| Compound | Symmetry | Case | Method | Remark | Defect formation energy at mid-gap [eV] |
|---|---|---|---|---|---|
| CuScS2 | P3m1 | Sc vacancy, in the growth that favours it most | r2SCAN with HSE06 band edges | further charges may be stable | 0.73 |
| luzonite-type Ga3InP4 | - | In vacancy (V_In), in the growth that favours it most | r2SCAN with HSE06 band edges | further charges may be stable | 3.16 |
| Ga5P3Se3 | Pmm2 | interstitial Se, in the growth that favours it most | r2SCAN with HSE06 band edges | further charges may be stable | 2.08 |
| monoclinic CaGe4O9 | C2 | substitutional La on the Ca site (La_Ca), in the growth that favours it most | r2SCAN with HSE06 band edges | - | -1.06 |
| InAlN2 | Pmc21 | Si on Al's site, in equilibrium with the phases into which the crystal would decompose | r2SCAN with HSE06 band edges | further charges may be stable | -0.68 |
| tetragonal AlVO4 (aluminium orthovanadate) | I-4 | substitutional N on the O site (N_O), in the growth that favours it most | r2SCAN with HSE06 band edges | - | 4.67 |
| cubic boron monoarsenide | - | substitutional C on the As site (C_As), in the growth that favours it most | r2SCAN with HSE06 band edges | - | 1.52 |
| spinel zinc rhodate | - | substitutional vanadium on the Rh site, in the growth that favours it most | r2SCAN with HSE06 band edges | - | 0.70 |